Within r²SCAN with hybrid band edges, amorphous boron oxide/4H-SiC (remark: a learned potential made the glass; this method failed a lab check: barrier for electrons) is found to have a conduction-band edge of the insulator above that of the semiconductor of 3.638 eV.
the trichromium silicide/beryllium telluride (110) interface was studied in r²SCAN with HSE06 band edges (remark: this method failed a lab check: a barrier's change between two contacts on one III–V crystal; this method failed a lab check: a barrier's change between two nitrides or other such compounds on Si or Ge), where its Schottky barrier to the conduction band equals 2.01 eV and its Schottky barrier to the valence band equals 0.396 eV.
Within r²SCAN with HSE06 band edges, the purple plague/AlGaSb2(001) interface (remark: this method failed a lab check: a barrier's change between two contacts on one III–V crystal; this method failed a lab check: a barrier's change between two nitrides or other such compounds on Si or Ge) is found to have a Schottky barrier to the conduction band of 0.419 eV and a Schottky barrier to the valence band of 0.429 eV.
Within r²SCAN+rVV10 with HSE06 band edges, I4/mmm In(110) on P21/c La2SiO5(10-1) (remark: this method failed a lab check: a barrier's change between two metals on one substrate) is found to have a Schottky barrier to the conduction band of 2.51 eV and a Schottky barrier to the valence band of 3.73 eV.
the cubic hafnium nitride (100)/monoclinic zirconium triselenide (001) contact was studied in r²SCAN+rVV10 with HSE06 band edges (remark: this method failed a lab check: a barrier's change between two metals on one substrate), where its Schottky barrier to the conduction band equals 0.120 eV and its Schottky barrier to the valence band equals 0.826 eV.
Within r²SCAN+rVV10 with HSE06 band edges, the cubic copper(111)/tetragonal hafnium silicate (100) contact (remark: this method failed a lab check: a barrier's change between two metals on one substrate) is found to have a Schottky barrier to the conduction band of 2.69 eV and a Schottky barrier to the valence band of 4.60 eV.
the cubic cobalt disilicide (110)/orthorhombic yttrium orthoferrite (100) contact was studied in r²SCAN+rVV10 with HSE06 band edges (remark: this method failed a lab check: a barrier's change between two metals on one substrate), where its Schottky barrier to the conduction band equals 1.07 eV and its Schottky barrier to the valence band equals 2.56 eV.
P-3m1 PtSe2(0001) on Pm-3m Ca3PN(110) was studied in r²SCAN+rVV10 with HSE06 band edges (remark: this method failed a lab check: a barrier's change between two metals on one substrate), where its Schottky barrier to the conduction band equals 1.65 eV and its Schottky barrier to the valence band equals -0.03 eV.
Within r²SCAN+rVV10 with HSE06 band edges, Fm-3m Ca(110) on Pnma LaCrO3(100) (remark: this method failed a lab check: a barrier's change between two metals on one substrate) is found to have a Schottky barrier to the conduction band of 1.15 eV and a Schottky barrier to the valence band of 3.26 eV.
Pm-3m SmRh(111) on P63/mmc WS2(0001) was studied in r²SCAN+rVV10 with HSE06 band edges (remark: this method failed a lab check: a barrier's change between two metals on one substrate; 4f levels left out), where its Schottky barrier to the conduction band equals 0.49 eV and its Schottky barrier to the valence band equals 1.01 eV.
Within r²SCAN with HSE06 band edges, the VRh3/SiGe(100) interface (remark: this method failed its lab check) is found to have a Schottky barrier to the conduction band of 0.78 eV and a Schottky barrier to the valence band of 0.25 eV.
Within r²SCAN with HSE06 band edges, the Ni2In3/Ga2AsSb(001) interface (remark: this method failed its lab check) is found to have a Schottky barrier to the conduction band of 0.05 eV and a Schottky barrier to the valence band of 0.36 eV.
the lanthanum tristannide/germanium(111) interface was studied in r²SCAN with HSE06 band edges (remark: this method failed its lab check), where its Schottky barrier to the conduction band equals 0.45 eV and its Schottky barrier to the valence band equals 0.20 eV.
P4/mmm FePt(100) on P42/nmc ZrO2(100) was studied in r²SCAN+rVV10 with HSE06 band edges (remark: this method failed a lab check: a barrier's change between two metals on one substrate), where its Schottky barrier to the conduction band equals 1.19 eV and its Schottky barrier to the valence band equals 4.50 eV.
Within r²SCAN+rVV10 with HSE06 band edges, the orthorhombic iridium monosilicide (011)/cubic strontium oxide (100) contact (remark: this method failed a lab check: a barrier's change between two metals on one substrate) is found to have a Schottky barrier to the conduction band of 1.38 eV and a Schottky barrier to the valence band of 3.39 eV.
the 1L tin monoxide/iridium ditelluride interface was studied in r²SCAN+rVV10 with HSE06 band edges (remark: this method failed a lab check: a barrier's change between two contacts, against spectra), where its Schottky barrier to the conduction band equals 2.253 eV and its Schottky barrier to the valence band equals 1.735 eV.